Simulation summary

| compound | space group | functional | result |
|---|---|---|---|
| monoclinic In$_{4}$HfO$_{8}$ | No. 12 | MACE-MPA-0 (machine-learned potential) | cell volume 394.1 Å³; number of atoms in the cell 26 |
| tetragonal TiTaVO$_{6}$ | No. 102 | DFT-PBE | cell volume (Z = 2) 198.2 Å³; volume per atom 11.01 Å³ |
| orthorhombic CuSbSe | No. 62 | DFT (r2SCAN) | cell volume (12 atoms) 297.7 Å³ |
| monoclinic ZrTaC | No. 12 | PET-MAD-S 1.6 (machine-learned potential) | cell volume (12 atoms) 184.2 Å³ |
| monoclinic CaAgSn | No. 5 | DFT (r2SCAN) | cell volume 294.2 Å³; number of atoms in the cell 12 |
| trigonal ordered Ge$_{0.5}$Si$_{0.5}$O$_{2}$ | No. 164 | rigid-ion Morse (force field) | cell volume 226.8 Å³; number of atoms in the cell 12 |
| orthorhombic MgIr$_{2}$Si | No. 63 | DFT (r2SCAN) | cell volume 228.2 Å³; number of atoms in the cell 16 |
| Ta9FeCoS6 | P-6 | SevenNet-l3i5 (machine-learned potential) | cell volume (17 atoms) 308.8 Å³ |
| orthorhombic CsEuZnS$_{3}$ | No. 63 | r2SCAN+rVV10 | cell volume (Z = 4) 665.3 Å³ |
| tetragonal BeZnS$_{2}$ | No. 115 | DFT-PBE | cell volume 68.93 Å³; number of formula units Z 1; volume per atom 17.23 Å³ |
| rhombohedral Cs$_{4}$BeSb$_{2}$ | No. 166 | DFT (r2SCAN) | cell volume (hexagonal axes) 1072 Å³; number of formula units Z 3 |
| rhombohedral K$_{5}$Ag$_{2}$Se$_{2}$Cl$_{3}$ | No. 166 | rev-vdW-DF2 | cell volume (hexagonal axes, Z = 3) 1049 Å³; volume per atom 29.15 Å³ |
| MoAl3Cu2 | P4/mmm | DFT-PBEsol | cell volume (Z = 1) 81.90 Å³ |
| monoclinic aluminum orthotantalate | No. 13 | PET-OMat-S (machine-learned potential) | cell volume (Z = 2) 124.0 Å³ |
| monoclinic In$_{3}$Al$_{2}$N$_{2}$As$_{3}$ | No. 8 | DFT-PBE | cell volume 408.1 Å³; number of formula units Z 2 |
| tetragonal Cs$_{2}$NiH$_{5}$ | No. 123 | HISS | cell volume 151.1 Å³; number of atoms in the cell 8 |